Computed values

Within r2SCAN, AgPd$_{6}$Mo (space group P4/mmm, #123) is found to have a calculated VBM–CBM gap of 0.00 eV.
Within HSEsol, TiZr3S4Se4 (space group P3m1) (+1% uniaxial strain along [1-100]) is found to have a calculated VBM–CBM gap of 0.85 eV.
Within r2SCAN, Au$_{2}$Pt$_{2}$Ca$_{5}$ (space group Cmce, #64) is found to have a calculated VBM–CBM gap of 0.00 eV.
ScZrAu6 (space group P4/mmm) (on the lattice of ScZrRh6) was studied in HSE06, where its calculated VBM–CBM gap equals 0.00 eV.
Within HSE06, In$_{2}$K$_{3}$Br$_{5}$ (space group I4/mmm, #139) (+2.25% shear strain between [110] and [001]) is found to have a calculated VBM–CBM gap of 2.52 eV.
Within r²SCAN+rVV10, Ba$_{3}$P$_{3}$I$_{2}$ (space group Pnma, #62) is found to have a calculated VBM–CBM gap of 0.00 eV.
CuSrO$_{6}$I (space group P312, #149) was studied in PBEsol, where its calculated VBM–CBM gap equals 0.00 eV.
Within HSE06, U$_{2}$SbN$_{2}$ (space group I4/mmm, #139) is found to have a calculated VBM–CBM gap of 0.00 eV.